DFT (r2SCAN) gives BeMg5S3Se3 [P3m1] a unit cell volume of 274.8 Å³ and a number of formula units Z of 1.